Er3K4O8Sc (space group No. 166), Zr_Er center by r²SCAN with HSE06 band edges (remark: further charges may be stable) => unpaired electrons outside 4f shells (charge +1) 0.00, unpaired electrons outside 4f shells (charge 0) 1
ZnGa2SiAs4 (space group I-42m), Pm on Zn's site by r²SCAN with HSE06 band edges => unpaired electrons outside 4f shells (charge +1) 0.00, unpaired electrons outside 4f shells (charge 0) 1
monoclinic Dy2O3 (space group C2/m), Mg on Dy's site, site 4i at 0.47 0 0.19 by r²SCAN with HSE06 band edges => unpaired electrons outside 4f shells (charge +1) 0.00, unpaired electrons outside 4f shells (charge 0) 1, unpaired electrons outside 4f shells (charge -1) 0.00
SnZrF6 (space group P2/c), Dy incorporated on the Sn sublattice by r²SCAN+rVV10 with HSE06 band edges => unpaired electrons outside 4f shells (charge +1) 0.00, unpaired electrons outside 4f shells (charge 0) 1, unpaired electrons outside 4f shells (charge -1) 0.00
Li4O5W (space group No. 2), Tb_Li center, site 2i at 0.07 0.19 0.7 by r²SCAN with HSE06 band edges (remark: further charges may be stable) => unpaired electrons outside 4f shells (charge +2) 0.00, unpaired electrons outside 4f shells (charge +1) 1, unpaired electrons outside 4f shells (charge -2) 0.00
ZnWO4 (space group P2/c), Sm on Zn's site by r²SCAN with HSE06 band edges (remark: further charges may be stable) => unpaired electrons outside 4f shells (charge +1) 0.00, unpaired electrons outside 4f shells (charge 0) 1
praseodymium oxytelluride (space group No. 139), Zr_Pr center by r²SCAN with HSE06 band edges (remark: further charges may be stable) => unpaired electrons outside 4f shells (charge +1) 0.00, unpaired electrons outside 4f shells (charge 0) 1
CdCsErTe3 (space group No. 63), Zr_Er center by r²SCAN+rVV10 with HSE06 band edges => unpaired electrons outside 4f shells (charge +1) 0.00, unpaired electrons outside 4f shells (charge 0) 1, unpaired electrons outside 4f shells (charge -1) 2
Ba2C6CaN6O6 (space group No. 148), Er_Ca center by r²SCAN with HSE06 band edges => unpaired electrons outside 4f shells (charge +1) 0.00, unpaired electrons outside 4f shells (charge 0) 1, unpaired electrons outside 4f shells (charge -1) 0.00, unpaired electrons outside 4f shells (charge -3) 0.00
ordered Ga0.5Al1.5O3 (space group No. 2), Nd_Ga center by r²SCAN with HSE06 band edges => unpaired electrons outside 4f shells (charge +1) 1, unpaired electrons outside 4f shells (charge 0) 0.00
Dy2OS2 (space group No. 62), Sm_Dy center, site 4c at 0.04 0.25 0.21 by r²SCAN with HSE06 band edges => unpaired electrons outside 4f shells (charge +1) 1, unpaired electrons outside 4f shells (charge 0) 0.00
Cs2Ni3S4 (space group No. 194), Pm_Ni center by r²SCAN+rVV10 with HSE06 band edges => unpaired electrons outside 4f shells (charge +1) 0.00, unpaired electrons outside 4f shells (charge 0) 1